Simulation summary

With PET-OMat-S (machine-learned potential), we obtain for stannite CZGS [I-42m, tetragonal] a volume of 19.0 Å³/atom.